First-principles data

Rb6TaNbSe6Te2 [Cm]
functional: r²SCAN
cell volume V: 1229 Å³
number of atoms in the cell: 32

Bi₂Ba [I4/mmm]
functional: r2SCAN+rVV10
unit cell volume: 246.6 Å³
number of atoms in the cell: 6
volume per atom: 41.10 Å³

Sn₂Ni₃Au₂ [R3̄m]
functional: MACE-MPA-0 (machine-learned potential)
cell volume V (hexagonal axes): 341.9 Å³
number of formula units Z: 3
volume per atom: 16.28 Å³

CdCs₂ClI₃ [Immm]
functional: rSCAN
volume of the unit cell (14 atoms): 617.2 Å³
volume per atom: 44.09 Å³

LuMnO3 [P63cm]
functional: MS2
volume of the conventional unit cell (30 atoms): 354.6 Å³

Pt₃Rb₂S₄ [Fmmm]
functional: r2SCAN+rVV10
unit-cell volume (Z = 4): 878.5 Å³
volume per atom: 24.40 Å³

SnCdAg₂S₂Se₂ [Fmm2]
functional: PET-OMat-S (machine-learned potential)
cell volume V: 863.2 Å³
number of atoms in the cell: 32
volume per atom: 26.97 Å³

RuScLa₂O₆ [Fm3̄m]
functional: PBEsol
cell volume V: 499.1 Å³
number of atoms in the cell: 40

LiNi(PO4)F [P-1]
functional: r²SCAN
cell volume: 161.9 Å³
number of formula units Z: 2

caesium platinide [P6₃/mmc]
functional: PBE
unit-cell volume (6 atoms): 241.6 Å³
volume per atom: 40.27 Å³

NiPtSi₂ [P2₁]
functional: TPSS
unit cell volume: 216.2 Å³
number of atoms in the cell: 16

MnIrAl2 [P4/mmm]
functional: PBEsol
volume of the unit cell: 51.47 Å³
number of atoms in the cell: 4
volume per atom: 12.87 Å³

NbSnPtTe6 [R3]
functional: rVV10
cell volume V (hexagonal axes, 27 atoms): 824.8 Å³

YPo [Fm3̄m]
functional: r2SCAN+rVV10+SOC
cell volume: 250.5 Å³
number of formula units Z: 4

OsTc₂C [P6̄m2]
functional: PBE
unit cell volume: 48.48 Å³
number of atoms in the cell: 4
volume per atom: 12.12 Å³

PbGeTeO₆ [P312]
functional: r2SCAN+rVV10
cell volume V: 122.0 Å³
number of atoms in the cell: 9

MoNb [Cmmm]
functional: PBE
volume of the conventional unit cell (4 atoms): 67.15 Å³

GaCu₂KS₃ [Ama2]
functional: r²SCAN
volume of the conventional unit cell (28 atoms): 569.8 Å³
volume per atom: 20.35 Å³

MnNi [P6̄m2]
functional: PW91
remark: doubtful
cell volume (Z = 1): 21.47 Å³

Mo₄Cr [R3̄m]
functional: PBEsol
cell volume V (hexagonal axes): 218.5 Å³
number of formula units Z: 3

Ag₂GeS₃ [Cmc2₁]
functional: r2SCAN+rVV10
unit-cell volume (Z = 4): 526.6 Å³

D022 vanadium trialuminide [I4/mmm]
functional: LDA
unit-cell volume (Z = 2): 112.1 Å³

Sn₄Co₅Zr₁₈ [Pm]
functional: PBE
cell volume V (27 atoms): 558.4 Å³

HfLa₂O₅ [P2₁/c]
functional: r²SCAN
unit cell volume (32 atoms): 450.2 Å³
volume per atom: 14.07 Å³

face-centered cubic Rn
functional: HSE06+D3
conventional cell volume (4 atoms): 308.5 Å³
volume per atom: 77.13 Å³

Li2SiN2 [I4/mmm]
functional: optB86b-vdW
unit cell volume: 138.0 Å³
number of formula units Z: 2
volume per atom: 13.80 Å³

diarsenic trisulfide [P1̄]
functional: MACE-MPA-0+D3(BJ) (machine-learned potential)
cell volume V (Z = 4): 481.7 Å³

Mn₂Ca₅O₈ [Immm]
functional: r2SCAN+U
volume of the conventional unit cell (30 atoms): 399.9 Å³

Ge₄As₂Te₇ [R3̄m]
functional: r2SCAN+rVV10
volume of the unit cell (hexagonal axes): 1059 Å³
number of atoms in the cell: 39
volume per atom: 27.15 Å³

Na₂H₂SbCl [Pm]
functional: PET-OMat-S (machine-learned potential)
volume of the unit cell: 139.9 Å³
number of atoms in the cell: 6

Zn₂Mg₂S₃Te [P3m1]
functional: mBEEF
cell volume V: 190.4 Å³
number of formula units Z: 1
volume per atom: 23.80 Å³

InMg₂Pt₃ [P4/mmm]
functional: HSE06
unit cell volume (6 atoms): 97.98 Å³